Simulation summary

compound  space group  theory  result
Ca<sub>2</sub>Pd<sub>3</sub>PtAs<sub>3</sub>  Imm2  PBEsol, at 300 K with vibrations  volume at 300 K with vibrations by PBEsol 19.49 Å³ per atom
Ba<sub>3</sub>VO<sub>3</sub>(BO<sub>3</sub>)  P-1  r²SCAN+U  formation energy -2.92 eV per atom